G0W0 from r2SCAN, before the exciton gives orthorhombic LaInO3 [Pnma] a calculated G₀W₀ quasiparticle gap (excitonic effects neglected) of 4.70 eV. DFT-r2SCAN predicts that Al28Ta3O45 [P321] has a volume of 8.8 A^3/atom. Boltzmann equation in PET-MAD, on a structure that the potential relaxed and DFT didn't gives ZrO2 [P21/c] (temperature: 300) a proportion of lattice thermal conductivity due to interband phonon tunnelling at 300 K (Boltzmann transport, machine-learned interatomic potential) of 4.89 %, a MLIP-BTE ratio of four-phonon to total scattering for heat-conducting modes at T = 300 K of 3.9 %, a cutoff MFP giving half of the total lattice thermal conductivity at 300 K by the BTE with a machine-learned force field of 21.4 nm, a κ_lat (a axis, 300 K, MLIP-BTE) of 9.65 W m⁻¹ K⁻¹, a MLIP-based phonon thermal conductivity in the b direction at 300 K from Boltzmann transport theory of 10.99 W m⁻¹ K⁻¹ and a c-axis κ_lat at 300 K from Boltzmann transport with a machine-learned force field of 9.24 W m⁻¹ K⁻¹. As measured, it has a thermal conductivity of 7.1 W/(m K) (monoclinic, ceramic, 298 K, undoped). DFT-r2SCAN predicts that Sn4InPt3La2 [No. 115] has an abs. cross section per particle volume (small sphere in water, 400–700 nm) of 15 μm²/μm³ and an abs. cross section per particle volume (small sphere in water, 700–1350 nm) of 6.9 μm²/μm³. r2SCAN+U predicts that Fe7P6O24 [No. 2] has a fractional change in magnetic moment per fractional change in volume of 0.04 and a modulus of hydrostatic compression of 116 GPa. r2SCAN+rVV10 gives EuK2P2S7 [No. 5] a D(EF) of 0.34 per eV per atom. r2SCAN+rVV10 with HSE06 band edges gives the TiTe2–PdS2 monolayer interface (remark: this method failed a lab check: a barrier's change between two contacts, against spectra) a ΦBn of 0.973 eV and a ΦBp of 1.264 eV. r2SCAN+rVV10 predicts that ScBa3Te5 [No. 193] has a bulk modulus B0 of 36 GPa. r2SCAN+rVV10 predicts that RaK3I4 [No. 194] has a volume of 44.1 A^3/atom. DFT-HSE06 predicts that FrCeSe2 [R-3m] has a calculated band-gap energy of 2.90 eV. r2SCAN+rVV10 gives face-centered cubic Al (110) grown on cubic Sc2O3 (110) a shortest distance across the interface of 1.82 angstrom and an interface dipole barrier of 2.27 eV. DFT-HSE06 predicts that Te incorporated on the Sb sublattice (TeSb) in cesium tetrafluoroantimonate [No. 55] (on the 4g position, fractional coordinates 0.03, 0.37, 0) has a transition level (+/-) above Ev of 3.24 eV and a transition level (+/-) below Ec of 2.60 eV.